First-principles data

crystal; symmetry; case; functional; remark; result
TlAg2AsS4; I222, #23; -; SCAN+rVV10; -; calculated electronic band gap 0.9 eV
Ti3SiN2; P6_3/mmc, #194; -; r2SCAN+DMFT at 600 K; -; magnetic-ion character at the poorer band edge in DMFT, set to 0 if gapless or if a wide band determines the gap 0.00 %
AgAuMg2; Fm-3m, #225; started as I4/mmm; WC; -; calculated electronic band gap 0.0 eV
TiBe2Ca3Si2As6O20; P-3c1, #165; -; r2SCAN meta-GGA; -; "Vzz(Ca) 1.52 ×10²¹ V/m²; ηQ(Ca) 0.39; Ca NQCC (absolute value) 1.50 MHz; highest Ca NQR frequency 0.317 MHz; Vzz(Be) -0.093 ×10²¹ V/m²; ηQ(Be) 0.00"
Al2Cu5Si; I4/mmm, #139; -; r2SCAN meta-GGA; -; "mean Bader basin volume V_Bader of Cu 13.4 Å^3; mean Bader basin volume V_Bader of Al 8.9 Å^3; mean Bader basin volume V_Bader of Si 14.1 Å^3"
rhombohedral BaTiO3(11-20)/La2Si2O7(011) junction; -; -; r2SCAN+rVV10 with HSE06 band edges; -; electron barrier from La2Si2O7 into BaTiO3 -3.79 eV
D022 Pd3Nb; -; +5.4% shear strain between [110] and [001]; WC; without LO-TO splitting; ω_max(Γ) 217 1/cm
Pt5Ir2Rh5; C2/m, #12; -; r2SCAN meta-GGA; -; mean imaginary part of the interband dielectric function from 800 to 2500 nm 74
Be3Al2Si3As8; P-4; no spin; HSE06 hybrid DFT; -; calculated electronic band gap 1.7 eV
GaCo7; Fm-3m, #225; -; r2SCAN meta-GGA; -; density of states at the Fermi energy 0.78 per eV per atom
ZnMn3F8; C222, #21; neutral vacant F site (Va_F) (site 1 of 3), 36-atom cell, from the pure elements; r2SCAN+rVV10; not the ground state; formation energy 5.6 eV
Sc2HBr3; C2/m, #12; -; r2SCAN+rVV10; -; density of states at the Fermi energy 0.26 per eV per atom
AgScO2(0001)/monoclinic Ga2O3(100) junction; -; -; r2SCAN+rVV10 with HSE06 band edges; -; "hole barrier from AgScO2 into Ga2O3 3.22 eV; electron barrier from Ga2O3 into AgScO2 2.57 eV"
Mn3Pt2; P4/mmm; -; OFR2; "not the ground state; doubtful"; "N(E) within ~0.2 eV of EF 0.617 states/eV per atom; spin polarization near the Fermi level 16.20 %; maximum local spin moment 3.829 μB"
PtTb7I12; R-3, #148; -; r2SCAN+rVV10 shifted to the HSE06 gap; -; "refractive index n (λ → ∞) 3.04; high-frequency dielectric constant 9.22; refractive index at a wavelength of 589 nm 2.18; birefringence Δn at long wavelengths 0.443; birefringence (λ = 589 nm) 0.054; direct absorption edge (α = 1 μm⁻¹) 0.60 eV"
SrTlBr3; P2_1/m, #11; -; r2SCAN+rVV10; -; mean atomic volume 36 Å³ per atom